Computed values

| compound | symmetry | system | theory | remark | result |
|---|---|---|---|---|---|
| Pb4Zr3TiO12 | Cm | O vacancy, site 2a at 0.2 0 0.1 | r2SCAN with HSE06 band edges | further charges may be stable; The perfect crystal gains by a distortion that a defect or a carrier set off in another calculation, so it is probably unstable at 0 K, and these numbers are for the undistorted form | PL FWHM (300 K, hole capture, initial charge 0) 0.50 eV |
| triclinic Lu5GaS9 | P-1, No. 2 | sulfur-site vacancy, on the 2i (0.09, 0.98, 0.81) site | r2SCAN with HSE06 band edges | further charges may be stable | PL FWHM (300 K, hole capture, initial charge +1) 0.46 eV |
| trigonal Ag2GaAlO4 | P-3m1, No. 164 | oxygen-site vacancy, Wyckoff position 2d (1/3, 2/3, 0.08) | r2SCAN with HSE06 band edges | further charges may be stable | PL FWHM (300 K, hole capture, initial charge 0) 0.43 eV |
| Sr6Al7O16F | I-42d | N on O's site, site 16e at 0.04 0.2 0.73 | r2SCAN with HSE06 band edges | - | PL FWHM (300 K, hole capture, initial charge -1) 0.72 eV |